Calculated properties

DFT-r2SCAN run on Ti₅Fe₃ (P4/mmm) (remark: metallic, and in good metals electrons carry most of the heat) finished: bulk modulus divided by modulus of rigidity = 1.93, speed of longitudinal sound waves = 6.63 km s⁻¹, speed of sound (transverse waves) = 3.67 km s⁻¹, mean sound velocity v_m = 4.09 km s⁻¹, T_Debye = 509 K, κ_L,min = 1.4 W/(m·K)
DFT-r2SCAN run on YNiSiN (P4/nmm) finished: yttrium 4d occupation number per atom = 1.7, occupied Y 4d band center relative to the Fermi level = -3.76 eV, nickel 3d occupation number per atom = 8.9, occupied Ni 3d band center relative to the Fermi level = -2.78 eV, silicon 3p occupation number per atom = 2.6, occupied Si 3p band center relative to the Fermi level = -4.47 eV
r²SCAN+U+rVV10 run on RbK2MnCl6 (P21/c) finished: local magnetic moment on Mn = 3.78 μ_B
DFT-r2SCAN run on Y₃MnFe₈ (R3m) finished: Y 4d partial density of states at the Fermi level per eV per Y atom = 0.71, Mn 3d partial density of states at the Fermi level per eV per Mn atom = 1.08, Fe 3d partial density of states at the Fermi level per eV per Fe atom = 0.89
r²SCAN+SOC run on CaCuScSe₃ (P2₁/m) (remark: The undoped crystal's own electrons and holes change the coefficient by 10 μV/K or more up to 10¹⁸ per cm³ at 600 K and up to 10¹⁹ at 900 K, and the second set's often at heavier doping and lower temperature too. Those values, of which some even have their sign reversed, hang on the gap, and on giving electrons and holes the same relaxation time. r2SCAN usually makes a gap too narrow. HSE06 gives these bands a gap of 1.21 eV) finished: Seebeck coefficient at zero doping and T = 300 K = -196 uV/K, Seebeck coefficient at zero doping and T = 600 K = -129 uV/K, Seebeck coefficient at zero doping and T = 900 K = -102 uV/K
DFT-HSE06 run on Mn5Se8 (F-43m) finished: calculated band gap = 0.00 eV
DFT-r2SCAN run on nickel monosilicide (NiSi) (Pmmn), (010) surface plane, terminated by a half-occupied layer of NiSi over NiSi finished: direction-averaged surface stress (tensile positive) = 0.7 N/m
DFT-r2SCAN run on Sc4AsP3 (Cmmm) finished: heat of formation = -1.66 eV per atom
DFT-r2SCAN run on Ru2MnGe (P4/mmm) finished: ruthenium 4d occupation number per atom = 7.5, occupied Ru 4d band center relative to the Fermi level = -2.79 eV, manganese 3d occupation number per atom = 5.5, occupied Mn 3d band center relative to the Fermi level = -2.96 eV, germanium 4s occupation number per atom = 1.3, occupied Ge 4s band center relative to the Fermi level = -10.02 eV
DFT-HSE06 run on MgInAl (I4mm) finished: average DOS within approximately ±0.4 eV of the Fermi level = 0.395 states/eV per atom
DFT-r2SCAN run on TiAgZn₂ (P4/mmm) finished: titanium 3d occupation number per atom = 3.2, occupied Ti 3d band center relative to the Fermi level = -1.53 eV, silver 4d occupation number per atom = 9.9, occupied Ag 4d band center relative to the Fermi level = -5.22 eV, zinc 3d occupation number per atom = 10, occupied Zn 3d band center relative to the Fermi level = -7.48 eV
DFT-r2SCAN run on FeCoPt (Imma) finished: density ρ = 13.48 g cm⁻³, E_compound − E_competing phases = 96 meV per atom, crystal binding energy relative to isolated atoms = 5.20 eV per atom, total density of states (TDOS) at E_F = 0.58 per eV per atom
DFT-HSE06 run on CsNa₂PuI₆ (R3) finished: calculated band gap = 2.83 eV
DFT-r2SCAN run on Sc₂InSe (P6₃/mmc) finished: heat of formation = -1.13 eV per atom
DFT-r2SCAN run on LaIrIn5 (P4/mmm) finished: R at λ = 450 nm = 55 %, R at λ = 550 nm = 56 %, R at λ = 633 nm = 58 %, R at λ = 650 nm = 59 %
PET-OMat-S (machine-learned potential) run on Ru₂CoAgAl₆ (Amm2) finished: heat of formation = -0.44 eV per atom